When Al on Zr's site next to Ca on Zr's site in monoclinic ZrO2 (P21/c) is calculated with DFT (r2SCAN), the E_rel (lowest found at r = 4.56 Å, q = -3, zero at the nearest pair) is 0.24 eV.
We ran DFT (r2SCAN) on the complex formed by a sulfur-for-phosphorus substitution and a zinc-for-indium substitution (S_P–Zn_In) in InP (indium phosphide) and found that its E_rel (lowest found at r = 4.9 Å, q = 0, zero at the nearest pair) is 0.17 eV.
We ran DFT (r2SCAN) on the complex formed by antisite arsenic on the gallium sublattice and a tin-for-gallium substitution (As_Ga–Sn_Ga) in GaAs (gallium arsenide) and found that its E_rel (lowest found at r = 5.67 Å, q = +3, zero at the nearest pair) is -0.13 eV.
We ran DFT (r2SCAN) on the complex formed by a fluorine-for-oxygen substitution and a zirconium-for-scandium substitution (F_O–Zr_Sc) in cubic scandium oxide (No. 206) and found that its E_rel (lowest found at r = 3.68 Å, q = +2, zero at the nearest pair) is -0.27 eV, its E_rel (lowest found at r = 3.9 Å, q = +2, zero at the nearest pair) is -0.29 eV, its E_rel (lowest found at r = 4.16 Å, q = +2, zero at the nearest pair) is -0.30 eV, its E_rel (lowest found at r = 4.17 Å, q = +2, zero at the nearest pair) is -0.30 eV, its E_rel (lowest found at r = 4.18 Å, q = +2, zero at the nearest pair) is -0.29 eV and its E_rel (lowest found at r = 4.2 Å, q = +2, zero at the nearest pair) is -0.28 eV.
When the complex formed by a boron-for-aluminum substitution and a gallium-for-aluminum substitution (B_Al–Ga_Al) in AlN (aluminum nitride) is calculated with DFT (r2SCAN), the E_rel (lowest found at r = 4.37 Å, q = 0, zero at the nearest pair) is 0.08 eV.